formula & symmetry & system & functional & electronic specific-heat coefficient γ [mJ/(mol K²)] \\
\hline
TiSnPtSe6 & P312 & at 3 GPa & PBEsol+DMFT & 2.097 \\